[r2SCAN] HfO2 (P2_1/c), B_i diffusion, monoclinic, triply positive: [0 0 1] migration barrier = 0.58 eV, upper-bound estimate of the (1 0 0) in-plane migration energy barrier = 1.10 eV, 3D migration energy Em (upper bound) = 3.37 eV